[r2SCAN] rhombohedral Ir3Se8 in R-3, no. 148: average partial charge on iridium by Bader partitioning = 0.21 e, average partial charge on selenium by Bader partitioning = -0.08 e
[r2SCAN+rVV10] triclinic Cr2Cs5S6 in P1, no. 1: average partial charge on cesium by Bader partitioning = 0.80 e, average partial charge on chromium by Bader partitioning = 1.34 e, average partial charge on sulfur by Bader partitioning = -1.11 e
[r2SCAN] Hf6MoFe5 in Cmmm: average partial charge on hafnium by Bader partitioning = 1.23 e, average partial charge on molybdenum by Bader partitioning = -1.22 e, average partial charge on iron by Bader partitioning = -1.23 e
[r2SCAN+rVV10] monoclinic YCsAs2S7 in C2, no. 5: average partial charge on cesium by Bader partitioning = 0.86 e, average partial charge on yttrium by Bader partitioning = 2.04 e, average partial charge on arsenic by Bader partitioning = 1.18 e, average partial charge on sulfur by Bader partitioning = -0.75 e